Computed values

formula	symmetry	functional	remark	result
LiFeF4	P-421m	PBE+U	-	density 3.36 g/cm³
K4CdSb2	R-3m	PBEsol	without LO-TO splitting	top optical phonon 222 cm-1
orthorhombic KSiH3 (silylpotassium)	Pnma	r²SCAN+rVV10	-	density 1.52 g/cm³; energy above competing phases 47 meV/atom; cohesive energy 2.75 eV/atom
orthorhombic Ba1 Li1 Mg1	Cmcm	r2SCAN	-	density 2.71 g/cm³; cohesive energy 1.81 eV/atom; states at Fermi level 0.84 per eV per atom